According to DFT (r2SCAN), PdSeO₄ [C2/c] has a volume of the conventional unit cell (24 atoms) of 369.1 Å³ and a volume per atom of 15.38 Å³.
At the PET-OMat-S (machine-learned potential) level, FeCo₈ [I4/mmm] shows a volume of the unit cell (Z = 2) of 197.5 Å³.
At the vdW-DF level, NbVN2 [Pmm2] shows a unit cell volume of 40.76 Å³ and a number of atoms in the cell of 4.
According to DFT-LDA, alpha-cristobalite GeO₂ [P4₁2₁2] has a conventional cell volume (Z = 4) of 164.4 Å³.
At the r2SCAN+rVV10 level, VTcO6 [C2] shows a cell volume of 197.9 Å³ and a number of formula units Z of 2.
At the r2SCAN+rVV10 level, C₁₀H₇N₅O₂ [Cc] shows a cell volume V (Z = 4) of 969.6 Å³ and a volume per atom of 10.10 Å³.
According to DFT (r2SCAN), Sm2Bi4O9 [Ibam] has a conventional cell volume of 1046 Å³, a number of formula units Z of 4 and a volume per atom of 17.43 Å³.
At the DFT (PBEsol) level, W₃Ir [Pm3̄n] shows a cell volume V of 122.8 Å³ and a number of formula units Z of 2.
At the r2SCAN+rVV10 level, C16H12N2O4S [P-1] shows a volume of the unit cell (Z = 2) of 674.8 Å³ and a volume per atom of 9.640 Å³.
According to SevenNet-l3i5 (machine-learned potential), Zn4SSe3 [Cm] has a unit-cell volume of 364.3 Å³ and a number of formula units Z of 2.
According to DFT (r2SCAN), Zr₄NbO₁₀ [Immm] has a unit-cell volume of 325.3 Å³, a number of atoms in the cell of 30 and a volume per atom of 10.84 Å³.
At the DFT (PBEsol) level, InAl₂As₃ [P3m1] shows a unit cell volume (Z = 1) of 147.4 Å³.
At the DFT (r2SCAN) level, Pd₃As₂ [Ibam] shows a unit cell volume (20 atoms) of 334.0 Å³.
At the DFT (PBE) level, YCI [C2/m] shows a volume of the conventional unit cell (12 atoms) of 326.8 Å³ and a volume per atom of 27.23 Å³.
According to PBE+D3(BJ), TaReS₂Se₂ [P3m1] has a cell volume V of 114.4 Å³ and a number of formula units Z of 1.
At the r2SCAN+SOC level, LaPd₂Sn₂ [C2/m] shows a volume of the conventional unit cell of 231.1 Å³ and a number of atoms in the cell of 10.